Simulation summary

AgPbPuCl6 (P42nm, #102)
functional: r²SCAN+U
nearest-neighbour bond length d(Pu–Cl): 2.73 angstrom
nearest-neighbour bond length d(Ag–Cl): 2.76 angstrom
nearest-neighbour bond length d(Pb–Cl): 2.87 angstrom

Ti5MoRh4 (P4/mmm, #123)
functional: PBEsol
mean atomic volume: 14.6 A^3/atom

Sr2Ag3Zn5 (Ibam, #72)
functional: r2SCAN
lightness (L*): 91
color coordinate a*: -1
CIE b*: 3
C* value in CIELAB color space: 4

GaAlO2 (R-3m), electrons
functional: r²SCAN + SOC
remark: The undoped crystal's own electrons and holes change the coefficient by 10 μV/K or more up to 10²⁰ per cm³ at 300 K, up to 10²⁰ at 600 K and up to 10²⁰ at 900 K, and the second set's often at heavier doping and lower temperature too. Those values, of which some even have their sign reversed, hang on the overlap, and on giving electrons and holes the same relaxation time. r2SCAN can close a real gap. HSE06 gives these bands a gap of 0.08 eV
(PF/τ)_max (600 K, abs(S) ≥ 100 μV/K): 72 ×10¹⁰ W/(m K² s)

PtSeS (C2/m, #12)
functional: r²SCAN+rVV10
effective mass of electrons: 0.46 m₀

CsAgAu2Se2 (C2/m)
functional: LDA
mean atomic volume: 28.2 A^3/atom

D022 TaAl3, (001) plane strained biaxially by +1%
functional: EAM (force field)
remark: without LO-TO splitting
ω_max(Γ): 270 cm^-1

a-(Zr0.56Hf0.44)O2
functional: r²SCAN with HSE06's shift
remark: a learned potential made the glass
calculated band gap energy by the Tauc method: 5.103 eV
real part of the refractive index at 633 nm: 2.161

SnSi9 (I-4)
functional: r²SCAN+rVV10
magnetization M: 0.00 μB per atom

HgCd3Te4 (P-43m)
functional: r²SCAN+rVV10
mean atomic volume: 34.7 A^3/atom

Zr4ReZn3 (P4/mmm, #123)
functional: r2SCAN
DOS at the Fermi level (SOC included): 0.40 per eV per atom

TiIrRhIn (I-4m2, #119), (001) plane strained biaxially by +0.5%
functional: PBEsol
lowest optical-branch frequency at the BZ center (negative for an imaginary mode): 137.8 cm^-1

LaPb3(100) (Pm-3m) grown on Ca2Ge(001) (Pnma)
functional: r²SCAN+rVV10
shortest interatomic distance across the interface: 2.83 angstrom
dipole-induced potential shift at the interface: 1.53 eV

RbNaCeO3 (P21/m)
functional: r2SCAN
electron mass parallel to the b-axis: 16 m₀

Rb2CdO2 (Pbcn, #60), n-type conduction
functional: HSE06 + SOC
Seebeck coefficient (1e+18 cm⁻³ doping, 600 K): -460 μV K⁻¹
Seebeck coefficient (1e+19 cm⁻³ doping, 600 K): -266 μV K⁻¹
Seebeck coefficient (1e+20 cm⁻³ doping, 600 K): -102 μV K⁻¹

Na4NpO2(CO3)3 (Cc)
functional: r²SCAN+U
magnetization M: 0.05 μB per atom

Ba8Mg2Ag (C2/m, #12)
functional: r2SCAN
shear modulus μ: 6.4 GPa
Young's modulus E: 16.2 GPa
ν: 0.27
calculated density: 3.84 g/cm³
bulk modulus under hydrostatic loading: 11.9 GPa
A^U: 0.45

β-Ga2O3 (C2/m), Li on Ga's site next to N on O's site
functional: HSE06
remark: shallow levels aren't counted
lowest stable charge state: -3 e

ordered SrS0.25Se0.75 (Cmmm, #65)
functional: LDA
formation energy per atom: -2.16 eV/atom

MgAu4Al (C2/m, #12), (001)-oriented surface, terminated by half a plane of Al over Au
functional: r2SCAN
outward relaxation of surface Al atoms relative to the slab center: -0.54 angstrom

MgCo2F6 (R3, #146)
functional: r²SCAN+U and PBEsol+U
εs: 5.3

NaYSiS4 (P21/m, #11)
functional: HSE06
calculated E_gap: 3.36 eV

As2Te3(001) (C2/m) grown on HfGeTe4(010) (Cmc21)
functional: r²SCAN+rVV10
interfacial work of separation: 0.25 J/m2
shortest interatomic distance across the interface: 3.26 angstrom
dipole-induced potential shift at the interface: 0.10 eV

ordered Ba0.5Sr0.5MgGe (P4mm, #99)
functional: r2SCAN
450 nm reflectance: 51 %
550 nm reflectance: 52 %
633 nm reflectance: 47 %
650 nm reflectance: 46 %

CsCaTbCl6 (P312)
functional: r²SCAN+rVV10
in-plane (ab) hole effective mass: 6.6 m₀
hole effective mass along c: 7.3 m₀

BaYPt2Zn2 (P-3m1, #164)
functional: r2SCAN
bare conduction-electron plasma energy Ep: 4.50 eV
lowest unscreened intraband plasma energy over electric-field directions: 2.45 eV
lowest volume plasmon energy Ep: 11.52 eV
−ε1/ε2 at 633 nm: 0.46
solar absorptance αs (opaque): 41 %
VLT (10 nm film): 37 %

Sr2PtAl (R3m)
functional: r²SCAN+rVV10
real part of the relative permittivity at 633 nm: -6.0
dielectric loss factor ε″ at 633 nm wavelength: 7.1

SrPtCuAs2 (P4/nmm)
functional: r2SCAN
bare conduction-electron plasma energy Ep: 4.09 eV
lowest unscreened intraband plasma energy over electric-field directions: 2.74 eV
lowest volume plasmon energy Ep: 15.06 eV
−ε1/ε2 at 633 nm: 0.43
solar absorptance αs (opaque): 47 %
VLT (10 nm film): 54 %

Zr6O11 (Pmm2, #25), n-type conduction
functional: HSE06 + SOC
max. power factor/τ (T = 300 K): 6.6 ×10¹⁰ W/(m K² s)
max. power factor/τ (T = 600 K): 12 ×10¹⁰ W/(m K² s)
max. power factor/τ (T = 900 K): 16 ×10¹⁰ W/(m K² s)

C20H22Cl2CuN2O2 (P-1, #2)
functional: r²SCAN+rVV10
Cu quadrupolar coupling magnitude: 17.9 MHz
Cu NQR frequency ν_NQR (highest line): 10.2 MHz
electric field gradient Vzz at O: 12.4 ×10²¹ V/m²
O quadrupolar asymmetry parameter ηQ: 0.64
O quadrupolar coupling magnitude: 7.68 MHz
O NQR frequency ν_NQR (highest line): 2.16 MHz

Be2(BO3)(OH)·H2O (P1, #1), T = 300 K
functional: r²SCAN+rVV10
lattice thermal conductivity (kL): 9.6 W m-1 K-1
isotope-pure lattice thermal conductivity (LTC): 9.7 W m-1 K-1
phonon thermal conductivity for a grain size of 100 nm: 7.3 W m-1 K-1
thermal diffusivity of the lattice: 4.2 mm²/s
CV per unit volume: 2.30 MJ/(m³ K)
anharmonic linewidth/frequency (heat-capacity-weighted, %): 2.0

VSe2 bilayer
functional: r²SCAN+rVV10
normal stiffness per unit area: 62.2 GPa/nm
interlayer gap between outermost atomic planes: 3.08 angstrom